crystal & system & functional & remark & migration energy barrier for 3D percolation [eV] \\
\hline
carbon & Mn hopping between interstitial positions, diamond-cubic, net charge 0, unpaired electrons: 1 & DFT (r2SCAN) & If the spin changes on the way, to 3 unpaired electrons, the barrier in r2SCAN could be as low as 1.38 eV; If the spin changes on the way, to 3 unpaired electrons, the barrier in HSE06 could be as low as 0.82 eV & 1.73 \\